1. K2CeAg2S4 (space group C2/m), -1.5% uniaxial strain along [001]: DFT-r2SCAN average volume per atom 24 Å^3/atom
2. CoV (space group Pm-3m): DFT-HSE06 density of states within about 0.2 eV of the Fermi energy 0.231 states/eV per atom, spin polarization around the Fermi energy 65.21 %, highest spin magnetic moment among all atomic sites 1.853 μ_B
3. CMoV (space group P-3m1), (2+2) SL: AM05 density of states within about 0.4 eV of the Fermi energy 0.506 states/eV per atom
4. ordered BeCdSe0.5Te1.5 (space group Amm2): DFT-r2SCAN calculated density 5.426 g/cm³, nearest-neighbor distance averaged over all atoms 2.494 Å, lattice constant a 4.158 Å, b-axis lattice constant 8.389 Å, cell length c 12.37 Å, mean Be-site bond distance (CN = 4) 2.455 Å
5. Cd3O2S (space group Cc), Mn_Cd, on the 4a site, fractional coordinates 0.06, 0.23, 0.51: r²SCAN with HSE06 band edges zero-phonon line for electron capture in charge state +2 0.70 eV, lattice reorganization energy λ (e⁻ capture, initial q = +2) 0.82 eV, average vibrational quantum for electron capture by a centre of charge +2 51 meV, classical NMP barrier (e⁻ capture, initial charge state +2) 0.00 eV
6. N5VZr4 (space group R-3m): LAK density of states within about 0.2 eV of the Fermi energy 0.447 states/eV per atom
7. CuOP2Y2 (space group C2/m), calculated at 300 K: DFT-r2SCAN median velocity of phonons carrying heat along the best-conducting direction 2.3 km/s, median heat-carrier lifetime in the most thermally conductive direction 7.8 ps
8. KAc2UO6 (space group Pnnm): r²SCAN+U magnetization 0.062 T
9. double perovskite Sr2AlTaO6 (space group Fm-3m), +1.2% uniaxial strain along [001]: HSE06+BSE lowest direct exciton binding energy 0.680 eV, n_BSE(589 nm) 2.116
10. orthorhombic perovskite-structured LaScO3(100) with an Au(001) overlayer: r²SCAN+rVV10 with HSE06 band edges n-SBH 2.97 eV
11. rhombohedral Bi(0001)/cubic AlAs(110): r²SCAN+rVV10 (remark: this method failed a lab check: work of separation) W_sep 0.44 J/m^2
12. D0a NbPt3: DFT-r2SCAN principal EFG component V_zz at the Nb site 4.10 ×10²¹ V/m², niobium electric field gradient (EFG) asymmetry parameter 0.18, magnitude of C_Q(Nb) 31.7 MHz, max. NQR freq. (Nb) 5.27 MHz